Simulation summary

[HSE] Zr in place of Ga at the interface of Pt(110) on β-Ga2O3(100), 1.89×10¹⁴ per cm² (remark: the reference site may not be converged; a lone dopant may differ; an idealized interface; the same calculation in r2SCAN failed its lab check on Si and Ge): E_seg from bulk β-Ga₂O₃ = -1.75 eV